Computed values

- ZrCu2GeO6 (space group #12): r²SCAN+U total magnetic moment 0.00 μB per formula unit
- low-temperature CrI3: LDA magnetic moment 3.0 μB per formula unit
- SrTlPS4 (space group #11): r²SCAN+rVV10 net moment 0.00 μB/formula unit
- ErPdSb (space group F-43m): GGA-PBE (remark: 4f moments left out) magnetic moment 0.00 μB per formula unit
- Y5C3P (space group #11): r²SCAN magnetic moment 1.43 μB/formula unit
- Ga2InN3 (space group #36): r²SCAN+rVV10 total magnetic moment 0.00 μB/formula unit
- FeNi3Si8 (space group Pm-3m): r²SCAN total spin moment 0.00 μB/formula unit
- AuTcSc2 (space group #225): r²SCAN magnetic moment 0.00 μB/formula unit
- MnBr2 (space group P-3m1): BLYP (remark: it relaxed far from the starting structure; in its own antiferromagnetic order) net magnetic moment 0.00 μB/formula unit
- SnHfGa2Cu2O8 (space group #44): MS2 (remark: another spin order may be lower) magnetic moment 0.56 μB/formula unit
- Mn3P4 (space group Immm): r²SCAN (remark: another spin order may be lower) magnetic moment 4.86 μB/formula unit
- Cu4Ti3 (space group #139): LDA magnetic moment 0.00 μB per formula unit
- TiSr3O5 (space group #59): r²SCAN net magnetic moment per formula unit 0.00 μB
- Tl2Sr3H2 (space group #139): r²SCAN+rVV10 magnetic moment 0.00 μB per formula unit
- Tl4Mg3Gd (space group #123): r²SCAN magnetic moment 0.00 μB/formula unit
- AuKI4 (space group #140): r²SCAN+rVV10 net moment per formula unit 0.00 μB
- RhFe2Cr (space group #139): GGA-PBEsol (remark: doubtful) net moment 2.36 μB/formula unit
- Pa2NaKS5 (space group #140): r²SCAN net magnetic moment 2.00 μB per formula unit
- Pt3PrP (space group #129): r²SCAN (remark: 4f moments left out) net moment per formula unit 0.00 μB
- YCdCr2O8 (space group I-4m2): r²SCAN+U magnetic moment per formula unit 1.00 μB
- MoCoSc2O6 (space group #12): GGA-PBE (remark: doubtful; another spin order may be lower) total magnetic moment 1.0 μB/formula unit
- Th3Si2 (space group #127): LDA magnetic moment 0.00 μB/formula unit
- Cu3YSr3O8 (space group #107): r²SCAN net moment 0.00 μB per formula unit
- Al7Ga3 (space group #119): r²SCAN total magnetic moment per formula unit 0.00 μB